Calculated properties

1. trigonal InBP2 [P-3m1, No. 164]: DFT-PBEsol volume of the conventional unit cell 130.7 Å³, number of atoms in the cell 8
2. tetragonal intermetallic InTiGa2 [P4/mmm, No. 123]: PET-MAD-S 1.6 (machine-learned potential) volume of the conventional unit cell (4 atoms) 69.45 Å³
3. hexagonal intermetallic SmZnGa [P6_3/mmc, No. 194]: DFT (r2SCAN) volume of the conventional unit cell 126.5 Å³, number of atoms in the cell 6
4. IrPt2Al2 [C2/m]: hybrid DFT (HSE06) volume of the conventional unit cell (10 atoms) 150.1 Å³